DFT results

Negative charge carriers (e⁻) in CuZn2AlTe4 (I-42m) was studied in r2SCAN with spin–orbit coupling, where its Seebeck coefficient at 900 K (doping 1e+18 per cm³) equals -576 μV/K, its Seebeck coefficient at 900 K (doping 1e+19 per cm³) equals -386 μV/K, its Seebeck coefficient at 900 K (doping 1e+20 per cm³) equals -230 μV/K and its Seebeck coefficient at 900 K (doping 1e+21 per cm³) equals -125 μV/K.
Holes in the valence band of ordered MgTe0.75Se0.25 (P-4m2) was studied in r2SCAN with spin–orbit coupling, where its Seebeck coefficient at 900 K (doping 1e+18 per cm³) equals 719 μV/K, its Seebeck coefficient at 900 K (doping 1e+19 per cm³) equals 521 μV/K, its Seebeck coefficient at 900 K (doping 1e+20 per cm³) equals 328 μV/K and its Seebeck coefficient at 900 K (doping 1e+21 per cm³) equals 155 μV/K.